| crystal | symmetry | method | maximum local magnetic moment [Bohr magnetons] | saturation magnetization [T] | absolute spin polarisation at the Fermi level [%] | energy gain of the FM state over the most stable alternative spin configuration [meV per magnetic atom] |
|---|---|---|---|---|---|---|
| orthorhombic Fe5Co6Ga intermetallic | #71 | r2SCAN | 3.09 | 2.10 | 56 | 198 |